First-principles data

Crystal  Space group  Method  Result
Ca2HfO4  Pbca  r2SCAN meta-GGA  cell volume 385.0 Å³; number of atoms in the cell 28; volume per atom 13.75 Å³
K2Ca2I5Br  P1  HSE06 hybrid DFT  cell volume V 445.3 Å³; number of atoms in the cell 10
ScCo4P2  P42/mnm, No. 136  r2SCAN meta-GGA  conventional cell volume (Z = 2) 166.3 Å³; volume per atom 11.88 Å³
GaVO4  Pnc2, No. 30  PET-OMat-S (machine-learned potential)  unit cell volume (12 atoms) 122.5 Å³; volume per atom 10.21 Å³
LaBiSc2O6  R32  DFT (PBEsol)  unit cell volume (hexagonal axes, 30 atoms) 389.4 Å³; volume per atom 12.98 Å³
AlOsO4  C2/m  r2SCAN meta-GGA  unit cell volume (Z = 4) 235.2 Å³
CuPdRh2O6  Cmmm, No. 65  r²SCAN+U  unit cell volume (20 atoms) 219.4 Å³
BaPd2Bi2  P4/mmm, No. 123  DFT (PBEsol)  cell volume V 133.2 Å³; number of atoms in the cell 5
CaSiB3  P4/mbm  r2SCAN meta-GGA  volume of the unit cell (Z = 4) 256.2 Å³; volume per atom 12.81 Å³
SnPbS2  Pmmm, No. 47  PET-OMat-S (machine-learned potential)  unit cell volume (Z = 3) 312.3 Å³; volume per atom 26.02 Å³
Pd3AuBiSn  P3m1, No. 156  DFT (PBE)  conventional cell volume 113.8 Å³; number of atoms in the cell 6
Zn4P6N12Te  I-43m  r2SCAN meta-GGA  unit cell volume 571.8 Å³; number of formula units Z 2; volume per atom 12.43 Å³
Pb4SSeTe2  Pm, No. 6  PET-OMAD-S (machine-learned potential)  unit cell volume 255.4 Å³; number of formula units Z 1; volume per atom 31.93 Å³
Li2WO3(TeO3)  P21/c, No. 14  DFT-LDA  unit cell volume (40 atoms) 455.6 Å³; volume per atom 11.39 Å³
Li3PSe2S2  Fmm2, No. 42  SevenNet-0+D3(BJ) (machine-learned potential)  volume of the conventional unit cell 647.0 Å³; number of formula units Z 4
MgTcP  P4/nmm, No. 129  r2SCAN meta-GGA  volume of the conventional unit cell (Z = 2) 96.78 Å³
MnCu2Au2  C2/m, No. 12  r2SCAN meta-GGA  conventional cell volume (10 atoms) 146.5 Å³
YMgZr3N5  C2/m, No. 12  DFT (PBEsol)  unit-cell volume (Z = 4) 482.4 Å³; volume per atom 12.06 Å³
Ir3PtCo2  P3m1, No. 156  PET-OMat-S (machine-learned potential)  cell volume V (6 atoms) 82.50 Å³
CsRbCa2As2  P4mm, No. 99  HSE06 hybrid DFT  unit cell volume (6 atoms) 218.4 Å³
TiNi2Zn  Fm-3m  r2SCAN meta-GGA  cell volume V 196.3 Å³; number of formula units Z 4
Mg45Cd3N32  R3, No. 146  r²SCANh  unit cell volume (hexagonal axes) 2969 Å³; number of formula units Z 3; volume per atom 12.37 Å³
Mg3Bi2  Pn-3m, No. 224  DFT-LDA  unit cell volume 307.8 Å³; number of formula units Z 2
La3ReO8  Cmcm, No. 63  PET-OMat-S+D3(BJ) (machine-learned potential)  volume of the conventional unit cell 673.0 Å³; number of atoms in the cell 48